DFT results

Ba₂Ti₆O₁₃ (barium titanium oxide) (C2/m) by DFT-HSE06 -> computed minimum direct band gap 1.47 eV
Hf₂PdSb₃ (hafnium palladium antimonide) (P-4m2) by DFT-r2SCAN -> Bader volume averaged over Hf sites 15.1 Å³, Bader volume averaged over Pd sites 20.2 Å³, Bader volume averaged over Sb sites 27.4 Å³
Ag₂Al₂SSe₃ (C2), (100) slab, 10.8 Å slab by DFT-HSE06 -> computed bandgap energy 2.68 eV
intermetallic Sr₂Mg₁₅Ag₂ (R-3m) by DFT-r2SCAN -> spectral width of the hyperbolic regime 0.00 eV, average interband contribution to Im(ε) in the 800–2500 nm range 49
Rb₃Bi₂Br₉ (rubidium bismuth bromide) (P2₁/c) by r2SCAN+rVV10 shifted to the HSE06 gap -> direct absorption onset at α = 1 μm⁻¹ 3.58 eV, computed energy difference ΔE (absorption onset minus band gap) 0.03 eV, direct absorption onset at α = 10 μm⁻¹ 3.87 eV, α_direct at λ = 589 nm 0.00 per μm, theoretical maximum power conversion efficiency of a 0.5 μm thick solar cell from direct absorption 0.9 %
intermetallic Ta₂Al₃Sn (Fmmm) by DFT (LDA) -> computed bandgap energy 0.00 eV
NbCuO3 (C2/m), Tb-for-Cu substitution, Wyckoff site 4g, x = 0, y = 0.15, z = 0 by DFT-HSE06 (remark: further charges may be stable; 4f levels left out) -> ε(2+/+) − E_v 1.59 eV, E_c − ε(2+/+) 0.61 eV
intermetallic Rh₅PtGa₄ (P4/mmm) by DFT-r2SCAN -> E_form -0.57 eV/atom
KHgUBr₆ (potassium mercury uranium bromide) (P-31c) by r2SCAN+U -> magnitude of the Br quadrupole coupling constant 92.8 MHz, max. NQR freq. (Br) 47.2 MHz
double perovskite Sr₂FeSbO₆ (P2₁/c) by r2SCAN+U -> atomic volume 12.5 Å³ per atom
LaCuGe₂ (lanthanum copper germanide) (Cmcm), (131) slab, Cu termination above Ge by DFT-r2SCAN -> electron work function 3.79 eV
Rb₂LiDyBr₆ (rubidium lithium dysprosium bromide) (Fm-3m) by DFT-HSE06 (remark: 4f levels left out) -> computed bandgap energy 5.37 eV
Ra₃AlO₅ (radium aluminum oxide) (I4/mcm) by DFT-r2SCAN -> Bader volume averaged over Ra sites 26.2 Å³, Bader volume averaged over Al sites 3.5 Å³, Bader volume averaged over O sites 16.5 Å³
LaCo₂BP (I4mm) by DFT-r2SCAN -> average QTAIM charge of La 1.51 e, average QTAIM charge of Co -0.05 e, average QTAIM charge of B -0.53 e, average QTAIM charge of P -0.89 e
YZrS (yttrium zirconium sulfide) (P4/nmm) by DFT-r2SCAN -> computed bandgap energy 0.00 eV
Ba₂MgB₆O₁₂ (R-3), (01-15) slab, 2 O termination above O, from the bulk band edges by DFT-HSE06 -> E_vac − E_CBM 0.49 eV
ScRh₂Ge (scandium rhodium germanide) (I4/mmm), (001) slab, half a plane of Rh termination above ScGe by DFT-r2SCAN -> tensile surface stress τ averaged over in-plane directions 1.1 N/m
intermetallic ScRuAuZn (Pmmm) by DFT-r2SCAN -> occupation n_3d per Sc atom 2.0, normalized first moment of the occupied Sc 3d projected density of states about E_F -2.67 eV, occupation n_4d per Ru atom 7.7, normalized first moment of the occupied Ru 4d projected density of states about E_F -1.86 eV, occupation n_5d per Au atom 9.6, normalized first moment of the occupied Au 5d projected density of states about E_F -5.45 eV
Cu₂SiS₃ (Cmc2₁), temperature: 600, carriers: holes, doping: 19 by AMSET, without screening, in r2SCAN with spin-orbit coupling -> μ_h (AMSET, 600 K) 29 cm2/V·s, S (AMSET, p = 10¹⁹ cm⁻³, T = 600 K) 420 uV/K, AMSET-calculated p-type power factor maximized over carrier concentration at 600 K 12.8 μW/(cm K²)
La₂ZnSnS₅ (lanthanum zinc tin sulfide) (Cmc2₁) by DFT-r2SCAN -> convex hull distance ΔE_hull 83 meV per atom, E_coh 4.68 eV/atom, density 4.95 g/cm3, formation enthalpy with spin-orbit coupling -1.639 eV/atom
Ti3Ge (I-4), dilute Sb solute by DFT-r2SCAN (remark: it replaces Ge) -> ΔH_soln (at solute saturation) 0.18 eV, volume change ΔV 7.5 Å³ per solute atom
In₅Sb₃S (P6₃/mcm) by DFT-r2SCAN -> N(E) within ~0.4 eV of E_F 0.404 states/eV per atom
Sr₄CuTi₃O₁₂ (strontium copper titanium oxide) (Im-3m) by DFT-r2SCAN -> absorptive part of the interband relative permittivity at 0.5 eV 7.9, absorptive part of the interband relative permittivity at 0.75 eV 5.4, absorptive part of the interband relative permittivity at 1 eV 5.1, absorptive part of the interband relative permittivity at 1.25 eV 4.6, absorptive part of the interband relative permittivity at 1.5 eV 3.2, absorptive part of the interband relative permittivity at 2 eV 3.6
intermetallic Y₂CoZn₂ (C2/m) by DFT-r2SCAN -> C46 8.1 GPa